First-principles data

r²SCAN+U predicts that the AgNi(CO3)2 (22-1) surface (space group No. 15) (terminated by O over O and 2 O, from the bulk band edges) has a surface IP of 6.62 eV.

DFT (r2SCAN) predicts that CaAg2As2 (space group No. 139) has a reflectivity for light of wavelength 450 nm of 43 %, a reflectivity for light of wavelength 550 nm of 39 %, a reflectivity for light of wavelength 633 nm of 41 % and a reflectivity for light of wavelength 650 nm of 40 %.